{"formula": "C2CoN7Sr6", "sg": "#18", "case": "temp. 300 K", "xc": "r2SCAN meta-GGA", "third- to second-order force ratio F3/F2 in percent at classical thermal displacements": 18}
{"formula": "pyrite-type MnTe2", "sg": "#205", "case": "(210) surface plane, terminated by Mn over Te", "xc": "r2SCAN+rVV10", "work function Φ [eV]": 5.24}
{"formula": "WPtAg", "sg": "P4/nmm", "case": "+2.4% biaxial strain in the (001) plane, other dimensions held", "xc": "DFT (PBEsol)", "min. optical phonon freq. at Γ (imag. as negative) [cm-1]": 30.39}
{"formula": "AgAlHg2S4", "sg": "#121", "xc": "r2SCAN with spin–orbit coupling", "remark": "The undoped crystal's own electrons and holes change the coefficient by 10 μV/K or more up to 10¹⁹ per cm³ at 900 K, and the second set's often at heavier doping and lower temperature too. Those values, of which some even have their sign reversed, hang on the gap, and on giving electrons and holes the same relaxation time. r2SCAN usually makes a gap too narrow. HSE06 gives these bands a gap of 1.55 eV", "Seebeck coefficient S (undoped, DOS scattering, 600 K) [μV K⁻¹]": -626, "Seebeck coefficient S (undoped, DOS scattering, 900 K) [μV K⁻¹]": -392}
{"formula": "C15H15Cl2N5OPd", "sg": "#2", "xc": "r2SCAN+rVV10", "volume per atom [A^3/atom]": 10.6}
{"formula": "defect chalcopyrite Ga2S4Zn", "sg": "#82", "xc": "r2SCAN meta-GGA", "modulus of the sulfur nuclear quadrupole coupling e²Qq/h [MHz]": 16.8, "position of the highest-frequency peak in the sulfur NQR spectrum [MHz]": 8.73}
{"formula": "Al3CuPt", "sg": "#11", "xc": "r2SCAN meta-GGA", "average Bader volume per Pt atom [Å^3]": 33.9, "average Bader volume per Cu atom [Å^3]": 17.2, "average Bader volume per Al atom [Å^3]": 8.5}
{"formula": "Sr2Pd2Bi3", "case": "(100) film, about 11 Å thick (on the ordered crystal's own axes)", "xc": "r2SCAN meta-GGA", "remark": "doubtful", "work function Φ [eV]": 3.04}